Calculated properties

Li2ScRhO4 (space group P2/m) by PBEsol+DMFT -> largest lasting moment of a d shell in the paramagnet 0.035 μB, largest instantaneous moment of a d shell 1.052 μB
YCu7O12 (space group Im-3) by HSE (remark: doubtful: it includes the strain energy of another functional's geometry) -> energy of formation -0.6 eV/atom
MgCdSe2 (space group Pc), at 300 K by r2SCAN+rVV10 -> lattice thermal conductivity within one 100 nm grain (a) 2.8 W/(m K), lattice thermal conductivity within one 100 nm grain (b) 1.4 W/(m K), lattice thermal conductivity within one 100 nm grain (c) 1.8 W/(m K)
La3PSe2 (space group Immm), (001)-oriented surface, slab thickness = 19.2 Å by r2SCAN+SOC -> surface energy 0.8 J/m2
ordered Sr0.5Ca0.5O (space group I4_1/amd), N substitutional on O (N_O) by r2SCAN with HSE06 band edges -> unpaired electrons (charge +3) 0.00, unpaired electrons (charge +2) 1, unpaired electrons (charge +1) 2, unpaired electrons (charge 0) 1, unpaired electrons (charge -1) 0.00
CaEuBr4 (space group P2/m) by r2SCAN+rVV10 -> computed least direct gap 1.21 eV
Ti6CSb2 (space group Fm-3m) by HSE (remark: doubtful: it includes the strain energy of another functional's geometry) -> energy of formation -0.6 eV/atom
NaAgIrF6 (space group P-31c) by r2SCAN shifted to the HSE06 gap -> computed onset above band gap 0.09 eV, onset of direct absorption at 10 per μm 1.89 eV, direct absorption at 589 nm 12 per μm, efficiency of an ideal solar cell 0.5 μm thick by direct absorption 22.5 %
BaNi4Bi12 (space group Im-3) by r2SCAN+rVV10 -> absorption of a small sphere in water (400 to 700 nm) 12 μm²/μm³, absorption of a small sphere in water (700 to 1350 nm) 3.5 μm²/μm³
Cu2ZnGeTe4 (space group I-42m), dilute Se solute by r2SCAN+rVV10 (remark: it replaces Te) -> heat of solution at saturation 0.29 eV, change of volume -11.2 Å³ per solute atom
LaPdGa6 (space group P4/mmm) by r²SCAN -> percent change of axes for 1 percent of volume (a) 0.38, percent change of axes for 1 percent of volume (c) 0.24
SrPb2As2 (space group R-3m) by r2SCAN+rVV10 -> energy of formation -0.7 eV/atom
Al7S10 (space group R32) by r²SCAN -> energy above hull 10 meV/atom, cohesive energy 4.43 eV/atom, density 2.19 g/cm³
CsNa2P11 (space group R32), start: r²SCAN by GW (G₀W₀@r2SCAN) -> computed band gap 3.2 eV
La3PdPt2 (space group R-3c) by r²SCAN -> plasma frequency 3.80 eV, rms Fermi velocity 4.98 ×10⁵ m/s, resistivity times mean free path 18.0 ×10⁻¹⁶ Ω m², lowest plasma frequency 3.26 eV, highest plasma frequency 4.69 eV, resistivity times mean free path along best axis 12.2 ×10⁻¹⁶ Ω m²
MoCo5PtAl (space group Amm2), neutral Co-site vacancy (V_Co) (site 3 of 3), simulation box of 32 atoms by GGA-PBEsol -> density of states within about 0.4 eV of the Fermi level 1.203 states/eV per atom, spin polarisation near the Fermi level -25.28 %, net spin moment of the cell 12.81 μB, largest spin moment on one atom 0.938 μB
Pd12Pt5Au (space group C2/m) by r²SCAN -> site moments (Au) 0.06 μB
CeAu2Mg (space group Fm-3m) by WC (remark: doubtful: the average over energy may be far from the value at the Fermi level itself, and can even change the other way) -> density of states within about 0.2 eV of the Fermi level 1.937 states/eV per atom
ordered AgInTe0.5Se1.5 (space group C2), Ag on the In site (Ag_In), growth conditions most conducive to defect formation by r2SCAN+rVV10 with HSE06 band edges (remark: further charges may be stable) -> formation energy with Fermi level at valence band top (charge 0) 1.92 eV, formation energy with Fermi level at valence band top (charge -2) 2.69 eV
TlTaWO6 (space group Ima2) by r²SCAN -> rms displacement at 298 K (Tl, a) 0.200 Å, rms displacement at 298 K (Tl, b) 0.321 Å, rms displacement at 298 K (Tl, c) 0.151 Å, rms displacement at 298 K (Ta, a) 0.065 Å, rms displacement at 298 K (Ta, b) 0.076 Å, rms displacement at 298 K (Ta, c) 0.081 Å
SrY2S4 (space group C2/m) by AFQMC on cohesion (with the RPA's size correction) -> cohesive energy by AFQMC 5.66 eV per atom, share of the cohesive energy that comes from correlation 26 %
Au5Cu4 (space group I4/mmm) by r²SCAN -> lattice constant a 8.689 Å, lattice constant c 3.567 Å, density 15.28 g/cm³, mean distance to the nearest neighbour 2.652 Å, shortest distance between two atoms 2.617 Å
Bi2InSe4 (space group R-3m) by r2SCAN+rVV10, with independent particles -> film's extinction coefficient k at 193 nm 1.48, film's refractive index n at 193 nm 0.93
Mg2CdP2 (space group P3m1) by HSE -> computed band gap 1.4 eV
Ag3Al (space group I4/mmm) by r²SCAN -> resistivity times mean free path along worst axis 8.78 ×10⁻¹⁶ Ω m²
AuAlS2 (space group C2/c), (001)-oriented surface, slab thickness = 8.8 Å by HSE12s -> computed band gap 2.9 eV
V2Cr2Al (space group R-3m) by r²SCAN -> nearest neighbours (Cr–Cr) 2.40 Å, nearest neighbours (V–Cr) 2.53 Å, nearest neighbours (Cr–Al) 2.63 Å
Hf2FeIn (space group P4/mmm) by r²SCAN (remark: metallic, and in good metals electrons carry most of the heat) -> bulk over shear modulus 2.50, longitudinal sound speed 3.98 km/s, transverse sound speed 2.03 km/s, mean sound speed 2.28 km/s, Debye temperature 255 K, minimum lattice thermal conductivity 0.63 W/(m K)
ErAgW2O8 (space group C2/m) by r²SCAN -> highest phonon frequency 966 cm-1, highest longitudinal phonon frequency at gamma 962 cm-1, mean phonon frequency 361 cm-1, Debye temperature of the mean phonon frequency 692 K, widest phonon gap 36 cm-1, zero point energy 67.0 meV/atom
RuPt (space group P4/nmm) by HSE -> volume 14 Å³/atom
Li4BaCa2Si2N6 (space group C2/m), (201)-oriented surface by r²SCAN -> surface ionization energy 2.2 eV
TlSb4F13 (space group I-4), electron transport by r2SCAN + SOC -> highest power factor over relaxation time (300 K) 6.3 ×10¹⁰ W/(m K² s), highest power factor over relaxation time (600 K) 14 ×10¹⁰ W/(m K² s), highest power factor over relaxation time (900 K) 18 ×10¹⁰ W/(m K² s)